First-principles data

N2O4 in P-1; HSE06; calculated Eg (direct) 4.01 eV; calculated electronic band gap Eg with SOC included 4.01 eV
ZrMo2O8 in P-3m1; r2SCAN+rVV10; ΔE_hull 33 meV/atom; E_coh 6.24 eV/atom; theoretical density 4.07 g/cm^3 [measured: ZrMo2O8 (phase not stated): density = 3.9 g/cm³]
monoclinic In2AcLaSe4 in P2/m; r2SCAN+rVV10 shifted to the HSE06 gap; refractive index at 589 nm in a direction 3° from the a axis 3.08; b-axis refractive index at 589 nm 3.09; n(589 nm) nearly ⊥ ab 3.20
trigonal ScYCs2Se4 in P-3m1, biaxially strained by +3.6% in the (11-20) plane, cell otherwise fixed; DD-r2SCANH; calculated energy band gap 2.90 eV
orthorhombic Fe3CrB2 in Fmm2; r²SCAN; real dielectric function ε1(633 nm) 5.5; imaginary part of the dielectric function at 633 nm 28
monoclinic FrSb2 in C2/m; r2SCAN+rVV10; calculated Eg (direct) 0.95 eV; calculated electronic band gap Eg with SOC included 0.67 eV; calculated Eg^dir (with SOC) 0.92 eV
Ce2PuSb2N2 in C2/m; r²SCAN; average QTAIM charge of Ce 1.83 e; average QTAIM charge of Pu 1.55 e; average QTAIM charge of Sb -1.09 e; average QTAIM charge of N -1.52 e
orthorhombic MgP2 in Pna2_1, Ga_P defect; the study of a defect (r2SCAN, along one configuration coordinate); defect emission linewidth (FWHM) at T = 300 K 0.28 eV; defect electron-phonon coupling strength (Huang-Rhys S) 9.5
monoclinic NbCrSe4S in P2_1/m, at a temperature of 600 K; r2SCAN+rVV10; frequency below which phonons contribute 50% of κL in 100 nm grains 61 cm^-1; frequency below which phonons contribute 90% of κL in 100 nm grains 127 cm^-1
interface of In0.125Al0.375Ga0.5As0.125P0.875 with aluminum phosphide, strained to GaP (001); HSE06 + SOC; CBO (second layer relative to the first layer) -0.332 eV; VBO (first layer relative to the second layer) 0.551 eV; calculated bandgap of the first layer 1.985 eV; calculated bandgap of the second layer 2.204 eV
ZnZrPbO5 in P-1; r²SCAN (remark: without LO-TO splitting); maximum zone-center phonon frequency (no LO-TO splitting) 706 cm^-1
Sc3ZrCo2 in Pmc21; r²SCAN; absorptive part of the interband relative permittivity at 3 eV 19; absorptive part of the interband relative permittivity at 5 eV 8.0